Simulation summary

[r2SCAN+rVV10] CuInMnSe3 in Cm, at 300 kelvin: cubic forces at classical thermal displacements percent of harmonic = 23, four phonon percent of heat carrying phonons scattering = 20, tunnelling percent of conductivity = 2
[HSE] CdCsLiO7P2(1 1 0) slab in Pmc21, 2 Cs termination above O, from the bulk band edges: surface ionization energy = 7.00 eV
[r²SCAN] Ba5Si2N6 in P212121: formation energy = -1.09 eV/atom
[ωB97X] Hg4Mg2SSe5 in Cm, under biaxial strain of -0.75% in the (100) plane: computed band gap = 5.38 eV
[r2SCAN+rVV10] Li2O3Se in P-1: electron mass within layers = 1.3 m_e, electron density of states mass = 1.4 m_e, effective density of conduction states at 300 K = 4.2e+19 per cm³, distance to the next conduction band = 0.44 eV, hole mass = 3.4 m_e, hole mass within layers = 3.4 m_e
[r²SCAN] NbCoRhZn in F-43m: formation energy = -0.36 eV/atom
[r2SCAN+rVV10] tetragonal MnGa(110) on a cubic AlP(110) substrate, coincidence cell 2 (remark: this method failed a lab check: work of separation): work of separation = 1.51 J/m²
[r2SCAN+rVV10 with HSE06 band edges] AgBaLaSSe2 in Cmcm, H(i): zero phonon line (hole capture at charge -1) = 1.27 eV, relaxation energy (hole capture at charge -1) = 0.56 eV, mean phonon energy (hole capture at charge -1) = 43 meV, lower bound on the Huang Rhys factor (hole capture at charge -1) = 12.8, classical barrier to nonradiative capture (hole capture at charge -1) = 0.23 eV, emission peak if radiative (hole capture at charge -1) = 0.71 eV
[r2SCAN+U] Ba2O6PuTa in C2/m: energy above hull = 0.0 meV/atom, density = 8.37 g/cm³
[r²SCAN] Ca2Cu3O10Ra2Tl2 in Imm2 (remark: Two compounds that might be among its lowest competing phases, Tl7Ra8Ca8Cu12O39 (structure by analogy, space group I4/mmm, with 74 atoms in its primitive cell) and Tl5Ra6Ca6Cu9O29 (structure by analogy, space group P4/mmm, with 55 atoms in its primitive cell), went uncalculated, so the energy above the hull may be too low): energy above hull = 12 meV/atom
[HSE] Ag2Sb2TeSe in P21/c, 2 + 2 superlattice (remark: doubtful: it includes the strain energy of another functional's geometry): formation energy = -0.14 eV/atom
[TM] Mo9Ta2Ti in Immm: density of states within about 0.4 eV of the Fermi level = 0.556 states/eV per atom